First-principles data

Compound, Symmetry, Theory, Result
Hf2ZrCoCu2Al3, No. 38, r²SCAN, main component V_zz of the EFG tensor at Hf -13.2 ×10²¹ V/m²; EFG asymmetry parameter η at the Hf site 0.19; magnitude of the Hf quadrupole coupling constant 1075 MHz; maximum hafnium nuclear quadrupole resonance (NQR) frequency 230 MHz; main component V_zz of the EFG tensor at Zr -5.29 ×10²¹ V/m²; EFG asymmetry parameter η at the Zr site 0.44
IrTe6I3, No. 167, r2SCAN+rVV10, main component V_zz of the EFG tensor at Te 51.5 ×10²¹ V/m²; EFG asymmetry parameter η at the Te site 0.59; main component V_zz of the EFG tensor at I -37.3 ×10²¹ V/m²; EFG asymmetry parameter η at the I site 0.22; magnitude of the I quadrupole coupling constant 621 MHz; maximum iodine nuclear quadrupole resonance (NQR) frequency 184 MHz